DFT results

At the DFT-r2SCAN level, HfInSeS (R3m) shows a cell volume (hexagonal axes) of 300.5 Å³, a number of atoms in the cell of 12 and a volume per atom of 25.04 Å³. At the DFT-HSE06 level, Sr8Ca15ScSb16 (No. 8) shows a cell volume (80 atoms) of 2901 Å³ and a volume per atom of 36.26 Å³. According to DFT-r2SCAN, Ba4IrAu (I4/mcm) has a cell volume (Z = 4) of 929.3 Å³. According to OFR2, YB2C2 (No. 140) has a cell volume (20 atoms) of 203.4 Å³. At the PBEsol+D3(BJ) level, SrZnP (No. 12) shows a cell volume of 263.5 Å³ and a number of atoms in the cell of 12. According to SCAN, 2H-elemental silicon has a cell volume (4 atoms) of 80.23 Å³. At the DFT-PBEsol level, WSi5C6 (P3m1) shows a cell volume (12 atoms) of 128.8 Å³ and a volume per atom of 10.73 Å³. According to DFT-r2SCAN, arsenic (No. 59) has a cell volume of 95.48 Å³ and a number of atoms in the cell of 4. According to DFT-PBEsol, TlHfS2Cl (No. 11) has a cell volume (Z = 2) of 254.9 Å³ and a volume per atom of 25.49 Å³. At the DFT-r2SCAN level, Ca3Sn12(BO3)10 (No. 2) shows a cell volume (55 atoms) of 886.0 Å³. At the PBEsol+SOC level, ScPd2Sb (No. 225) shows a cell volume (Z = 4) of 276.9 Å³. At the vdW-DF-cx level, Li5TaO5 (No. 12) shows a cell volume (Z = 2) of 218.9 Å³. According to SCAN, CrGe2 (No. 69) has a cell volume of 161.9 Å³, a number of formula units Z of 4 and a volume per atom of 13.49 Å³. According to PET-OMat-S (machine-learned potential), NiW (P4/mmm) has a cell volume (Z = 1) of 26.74 Å³. At the r2SCAN+rVV10 level, NaBa5As2O (No. 140) shows a cell volume of 1355 Å³ and a number of atoms in the cell of 36. At the rVV10 level, C34H54Te2 (No. 2) (remark: doubtful: the cell isn't fully relaxed) shows a cell volume (90 atoms) of 759.9 Å³. At the r2SCAN+rVV10 level, Lu3HgSn6 (No. 65) shows a cell volume (Z = 2) of 484.8 Å³. At the PET-OMat-S (machine-learned potential) level, La2Ga2TeSe3 (No. 6) shows a cell volume of 210.1 Å³ and a number of atoms in the cell of 8. At the PET-MAD-S 1.6 (machine-learned potential) level, MgSc (No. 123) shows a cell volume (2 atoms) of 46.72 Å³ and a volume per atom of 23.36 Å³. At the GAM level, IrSiGe (No. 31) shows a cell volume (Z = 2) of 97.97 Å³ and a volume per atom of 16.33 Å³. At the DFT (LDA) level, CoSi2 (I4/mcm) shows a cell volume of 139.8 Å³ and a number of atoms in the cell of 12. At the DFT-PBEsol level, Ge3Sn5 (No. 42) shows a cell volume (32 atoms) of 959.5 Å³ and a volume per atom of 29.98 Å³. According to DFT-PBEsol, Ba3Sr3Ge2O2 (No. 166) has a cell volume (hexagonal axes) of 831.4 Å³ and a number of formula units Z of 3. At the vdW-DF3-opt2 level, magnesium dibromide (No. 164) shows a cell volume of 79.05 Å³ and a number of formula units Z of 1.